First-principles data

According to r²SCAN, WFe2Rh5 (I4/mmm) has a magnitude of m_s(Fe) with SOC of 3.26 Bohr magnetons. At the r²SCAN level, IrNi2Sc4 (R-3m) shows a CIE 1976 lightness of 71, a CIELAB a* of 4, a yellowness (b*) of -4 and a C*_ab of 6.